Calculated properties

| Compound | Symmetry | Functional | Result |
|---|---|---|---|
| Eu4CmO(BO3)3 | Cm, no. 8 | r²SCAN | electron mass (at 5° from c) 0.61 m_e; electron mass (along b) 1.1 m_e; electron mass (at 5° from the normal to the bc plane) 1.2 m_e |
| C4H9Li2MoNO9 | C2/m, no. 12 | r2SCAN+U+rVV10 | electron mass (along c) 11 m_e |
| C10H14B2CdCl4N2O4 | P-1, no. 2 | r2SCAN+rVV10 | electron mass (at 2° from a) 15 m_e |
| KLi2Np3S8 | R3m, no. 160 | r2SCAN+rVV10 | electron mass (in the ab plane) 2.7 m_e; electron mass (along c) 8.2 m_e |
| BaSrCu2O4 | Amm2, no. 38 | r²SCAN | electron mass (along a) 0.91 m_e |
| FeH2P2O7 | C2/c, no. 15 | r2SCAN+U | electron mass (at 3° from c) 35 m_e |
| Co5(HPO4)2(PO4)2·4H2O | C2/c, no. 15 | r2SCAN+U | electron mass (along c) 24 m_e |
| IrSiS | P2_1/c, no. 14 | r²SCAN | electron mass (at 2° from the normal to the bc plane) 0.56 m_e; electron mass (along b) 1.4 m_e; electron mass (at 2° from c) 1.8 m_e |
| Bi2MgO5 | P21/c | r²SCAN | electron mass (along [10−1]) 1.0 m_e; electron mass (at 26° from [101]) 1.8 m_e; electron mass (along b) 6.7 m_e |
| CaAl2F8 | C2/c | r²SCAN | electron mass (at 16° from [10−1]) 0.56 m_e; electron mass (along b) 0.60 m_e; electron mass (at 23° from [101]) 0.61 m_e |
| C7H7NO | P2_1/c, no. 14 | r2SCAN+rVV10 | electron mass (at 11° from a) 2.4 m_e; electron mass (along b) 3.9 m_e; electron mass (at 11° from the normal to the ab plane) 7.7 m_e |
| RbCeNiSe3 | Cmcm, no. 63 | r2SCAN+rVV10 | electron mass (along c) 7.1 m_e; electron mass (along a) 16 m_e |
| CeHoH2I4 | P-6m2, no. 187 | r2SCAN+rVV10 | electron mass (in the ab plane) 41 m_e |
| SrSn2Se4 | Pnma, no. 62 | r2SCAN+rVV10 | electron mass (along c) 0.40 m_e; electron mass (along b) 0.72 m_e; electron mass (along a) 1.7 m_e |
| Pr(NH2SO3)3·2H2O | P-1, no. 2 | r2SCAN+rVV10 | electron mass (at 8° from a) 4.5 m_e; electron mass (at 12° from b) 6.1 m_e; electron mass (at 14° from the normal to the ab plane) 8.7 m_e |
| Tl2USnTe4 | P2/m, no. 10 | r2SCAN+rVV10 | electron mass (along b) 2.8 m_e; electron mass (at 2° from [10−1]) 6.9 m_e |
| NaSrAlF6 | Pna21 | r²SCAN | electron mass (along a) 0.53 m_e; electron mass (along b) 0.56 m_e; electron mass (along c) 0.58 m_e |
| Bi2IrS4Br | C2/m | r2SCAN+rVV10 | electron mass (along b) 0.43 m_e; electron mass (at 2° from [101]) 0.46 m_e; electron mass (at 5° from [10−1]) 0.59 m_e |
| BaCuBr3 | P2_1/c, no. 14 | r2SCAN+rVV10 | electron mass (at 9° from [10−1]) 0.45 m_e; electron mass (across that direction) 0.42 m_e |
| KI2 | I4/mmm, no. 139 | r2SCAN+rVV10 | electron mass (in the ab plane) 3.0 m_e; electron mass (along c) 0.27 m_e |
| C12H13BN8 | P2_1, no. 4 | r2SCAN+rVV10 | electron mass (along b) 6.2 m_e; electron mass (along a) 12 m_e |
| Li4SnGeO6 | C2, no. 5 | r²SCAN | electron mass (along b) 0.44 m_e; electron mass (at 6° from a) 0.46 m_e; electron mass (at 6° from the normal to the ab plane) 0.58 m_e |
| Sr2MnCl6 | P2_1/c, no. 14 | r2SCAN+U+rVV10 | electron mass (along b) 2.9 m_e; electron mass (along a) 3.4 m_e; electron mass (normal to the ab plane) 25 m_e |
| Rb2NbSBr5 | I4mm, no. 107 | r2SCAN+rVV10 | electron mass (in the ab plane) 0.99 m_e |